crystal	symmetry	case	method	calculated band gap [eV]
Bi3InS6	P21/m	-	optB86b-vdW	1.14
C4H3Cl2NS	P2_1/c	under 1.5 GPa pressure	rVV10	2.81
MgCdS2	P-4m2	-	mTASK	4.24
SbICl2	Pnma	-	HSE06+D3	3.58